First-principles data

Calculations on cubic HfMn3Rh4 in Im-3m with r2SCAN yield a magnetic moment per formula unit of 13.61 μB.
Calculations on tetragonal BaLaRu2O6 in P4/mmm with LDA yield a magnetic moment per formula unit of 0.01 μB.